DFT results

| Compound | Symmetry | System | Method | Remark | Result |
|---|---|---|---|---|---|
| W4Ni3 | P6/mmm | - | PBEsol | - | density of states N(E) averaged over approximately EF ± 0.2 eV 1.135 states/eV per atom; Voigt–Reuss–Hill shear modulus 82.84 GPa; Young's modulus (Voigt–Reuss–Hill average) 227.5 GPa; elastic constant C11 407.1 GPa; elastic constant C12 329.9 GPa; elastic constant C13 153.8 GPa |
| SrHoIO6 | No. 163 | - | r2SCAN | - | average volume per atom 15.2 Å^3/atom |
| NiFe3O5F | No. 4 | - | r²SCAN+U | - | E_form -1.73 eV/atom |
| Li2C5O5·2H2O | No. 15 | - | r²SCAN+rVV10 and r²SCAN | - | electron–LO-phonon coupling constant αe 7.73; Fröhlich α (holes) 5.42; h⁺ polaron binding energy 387 meV; mean energy of the longitudinal polar phonons 65 meV |
| V2Ru3Ir3 | No. 6 | - | r2SCAN | - | single-crystal elastic constant C11 593 GPa; single-crystal elastic constant C12 180 GPa; single-crystal elastic constant C13 185 GPa; single-crystal elastic constant C22 604 GPa; single-crystal elastic constant C23 202 GPa; single-crystal elastic constant C33 558 GPa |
| CuPd2F6 | No. 136 | - | r2SCAN | - | mass per unit volume 5.54 g/cm^3 |
| hexagonal zinc(II) selenide | - | Sn dopant on a Se site, on 1 of 18 sublattice sites | optB86b-vdW | doubtful: it includes the strain energy of another functional's geometry | substitution energy 3.56 eV |
| Ti4SiN2S | No. 187 | - | r2SCAN | - | ħω_p 4.42 eV; rms electron group velocity at EF 4.02 ×10⁵ m/s; figure of merit ρ0λ 11.6 ×10⁻¹⁶ Ω m²; ħω_p,min 2.56 eV; maximum plasma energy ħω_p 5.11 eV; ρ × λ (best axis) 8.78 ×10⁻¹⁶ Ω m² |